DFT results

glassy Hf-Si-Al-O (cation ratio Hf:Si:Al = 59:30:11) by r2SCAN+rVV10 (remark: a learned potential made the glass; this method failed its lab check; its conductivities tend to be low) => κAF at 300 K 0.662 W/(m K), Dth at 300 K 0.298 mm²/s
AlBN₂ (space group No. 160), biaxially strained by +3% in the (0001) plane by r²SCAN => computed smallest direct gap 4.609 eV
Na₂BiInCl₆ (space group No. 146) by r2SCAN+rVV10 => average volume of sodium atoms by Bader partitioning 9.2 Å³, average volume of bismuth atoms by Bader partitioning 21.1 Å³, average volume of indium atoms by Bader partitioning 31.4 Å³, average volume of chlorine atoms by Bader partitioning 34.5 Å³
Na₃FePd₂O₆ (space group No. 2) by r2SCAN+U => effective mass of holes in a direction inclined at 2° to [11̄0] 1.7 m_e, effective mass of holes in a direction inclined at 7° to [110] 9.4 m_e, hole effective mass mh* at 7° from the (001) normal 34 m_e
amorphous Sn29Zn29In28Ge14 oxide by r2SCAN+rVV10 (remark: a learned potential made the glass) => Cahill minimum lattice thermal conductivity at 300 K 0.89 W/(m K), high-temperature minimum thermal conductivity (Cahill model) 0.98 W/(m K), longitudinal speed of sound 4.75 km s⁻¹, vT 2.44 km s⁻¹
C₁₅H₁₅NSe₂ (space group No. 2), missing H atom (v_H), chemical potentials from equilibrium with the compound's decomposition products, position 2i, (x, y, z) = (0.05, 0.47, 0.38) by r2SCAN+rVV10 with HSE06 band edges => formation energy with the Fermi level at midgap 1.47 eV
Y₄HfAu₅ (space group No. 123) by TASK (remark: doubtful) => DOS near EF (about ±0.2 eV) 0.581 states/eV per atom
Sr₃Si₂As₄ (space group No. 15), missing Sr atom (v_Sr), 4e (0, 0.06, 0.25) by r2SCAN+rVV10 with HSE06 band edges (remark: further charges may be stable) => (+1/0) charge transition level above the VBM 0.16 eV, (+1/0) charge transition level below the CBM 1.33 eV, (0/-2) charge transition level above the VBM 0.30 eV, (0/-2) charge transition level below the CBM 1.19 eV
Ga2TeSe4 (space group I4/m), I on Se's site by DD-RSH-CAM (remark: further charges may be stable) => (+1/0) charge transition level above the VBM 1.87 eV, (+1/0) charge transition level below the CBM 0.43 eV
AgVO3·H2O (space group Pnma), H vacancy, in the growth that favours it most by r2SCAN+rVV10 with HSE06 band edges (remark: further charges may be stable) => formation energy (charge +1, Fermi level at VBM) 2.38 eV, formation energy (charge 0, Fermi level at VBM) 1.52 eV, formation energy (charge -1, Fermi level at VBM) 2.83 eV
Nb4CoGe (space group P4/mcc) by r²SCAN => ε′(633 nm) 4.9, imaginary part of the dielectric function at 633 nm 31
BaYbPBr (space group No. 160) by r2SCAN+rVV10 => heat of formation -1.78 eV/atom
orthorhombic Al₂TiO₅(010) deposited on tetragonal AlInP₂(100) [zincblende (110)] by r2SCAN+rVV10 with HSE06 band edges => valence band discontinuity ΔEv (positive if higher in Al₂TiO₅) -2.67 eV, conduction band discontinuity ΔEc (positive if higher in Al₂TiO₅) -0.136 eV
interface between NbRh and ZnO(101̄0) by r2SCAN with HSE06 band edges (remark: this method failed its lab check) => n-type Schottky barrier height -0.41 eV, p-type Schottky barrier height 2.91 eV
rhombohedral Ca3SiO5 (space group R3m), Ca vacancy, site 9b at 0.17 0.83 0.78 by r2SCAN with HSE06 band edges (remark: The perfect crystal gains by a distortion that a defect or a carrier set off in another calculation, so it is probably unstable at 0 K, and these numbers are for the undistorted form) => number of singly occupied orbitals in the +1 charge state 1, number of singly occupied orbitals in the 0 charge state 0.00, number of singly occupied orbitals in the -1 charge state 1, number of singly occupied orbitals in the -2 charge state 0.00
HfZr₂Fe₂Pd₂As₄ (space group No. 6) by r²SCAN => heat of formation -0.76 eV/atom
Ti₃GaO (space group No. 221) by r²SCAN => volumetric mass density 5.52 g/cm3, E_compound − E_competing phases 123 meV/atom, E_coh 5.28 eV/atom, DOS at the Fermi level 0.73 per eV per atom
TaRhZn₂ (space group No. 99), neutral missing Ta atom (v_Ta), 32-atom supercell by HISS => DOS near EF (about ±0.4 eV) 0.325 states/eV per atom
BaCa₂Au₆ (space group No. 71) by r²SCAN => Ba-5d N(EF) per eV per Ba atom 0.33, Ca-3d N(EF) per eV per Ca atom 0.21, Au-5d N(EF) per eV per Au atom 0.031
Na2Mo6Se3S3 (space group P21/m) by r2SCAN+rVV10 => volumetric mass density 5.72 g/cm3, E_compound − E_competing phases 14 meV/atom, E_coh 4.76 eV/atom, DOS at the Fermi level 0.03 per eV per atom
CuCdAlO3 (space group Cm) by revTPSS (remark: doubtful: it includes the strain energy of another functional's geometry) => heat of formation -1.52 eV/atom
C₂₂H₁₈CoN₂O₁₀ (space group No. 2) by r2SCAN+rVV10 => incompressibility 33 GPa
Ir3Ni2 (space group C2/m) by PET-OMat-S (machine-learned potential) => wavenumber of the lowest-lying optical phonon at the Brillouin zone centre (negative if imaginary) 125.4 cm^-1
TlSrSbI₆ (space group No. 149) by r2SCAN+rVV10 => hole effective mass in the ab plane 0.89 m_e, hole effective mass along the c axis 1.8 m_e
NdNiAl₄ (space group No. 63) by r²SCAN => heat of formation -0.57 eV/atom
BaCa2BiAs (space group P4mm) by r2SCAN+rVV10 shifted to the HSE06 gap => computed excess of the optical onset over the energy gap 0.18 eV, direct absorption edge (α = 10 μm⁻¹) 2.33 eV, coefficient of direct absorption for 589 nm light 4.1 per μm, ideal solar cell efficiency for a 0.5 μm thick absorber with direct absorption only 21.3 %
W₄Mo₃ (space group No. 12) by r²SCAN => CIE 1976 lightness 80, a* coordinate in CIELAB color space 0.00, CIE 1976 b* coordinate 2, C*ab 2
half-Heusler LiAlGe, Mg substituting for Al (Mg_Al), growth conditions most conducive to defect formation by r2SCAN with HSE06 band edges => formation energy with the Fermi level at midgap 0.07 eV
Ta₆AlGa (space group No. 200) by GGA-PBEsol => DOS near EF (about ±0.2 eV) 1.298 states/eV per atom
glassy germanium-antimony-tellurium-selenium (8 at.% Ge, 27 at.% Sb, 8 at.% Te and 57 at.% Se) by r2SCAN+rVV10 (remark: a learned potential made the glass) => electronic dielectric constant εel 9.94, static dielectric constant 21.8
rutile TiO₂, Si substituting for O (Si_O) by r2SCAN with HSE06 band edges (remark: further charges may be stable) => (+4/+3) charge transition level above the VBM 3.23 eV, (+4/+3) charge transition level below the CBM 0.16 eV
ThIrBC (space group P4/nmm) by r²SCAN => NN B–C separation 1.59 Å, NN Ir–B separation 2.23 Å, NN Th–C separation 2.48 Å